TbOs4B4 in P42/n by r2SCAN+rVV10, from the Fermi surface => mean plasma frequency 2.04 eV
trigonal ScSiSe3 in No. 162 by r2SCAN+D3(BJ)+SOC (remark: doubtful) => mean electron mass 0.93 electron masses